r2SCAN+rVV10 run on monoclinic IOPa (C2/m) finished: convex hull distance ΔE_hull = 13 meV per atom, cohesive energy = 6.16 eV/atom, density of states at the Fermi level = 0.27 per eV per atom, bare Sommerfeld coefficient = 1.92 mJ/(mol K²), density ρ = 8.47 g cm⁻³, DFT+SOC formation energy = -2.433 eV/atom
r²SCAN run on orthorhombic GeNiSiY (Cmcm) finished: convex hull distance ΔE_hull = 0.0 meV per atom, cohesive energy = 5.17 eV/atom, density of states at the Fermi level = 0.33 per eV per atom, bare Sommerfeld coefficient = 3.16 mJ/(mol K²), density ρ = 6.15 g cm⁻³